crystal  space group  system  method  remark  HER driving force of conduction-band electrons at pH 7 from HSE06 [eV]  depth of the valence band edge below the water oxidation level at pH 7 with the HSE06 hybrid functional [eV]  lower of the HSE06 driving forces for hydrogen and oxygen evolution at pH 7 [eV]
orthorhombic cobalt manganese oxide Co2Mn3O8  Pmn2_1  (010) slab, against: water  band alignment (HSE06, as a correction to r2SCAN)  a learned potential puts a cut that couldn't be used 0.15 J/m² lower  -1.01  2.02  -1.01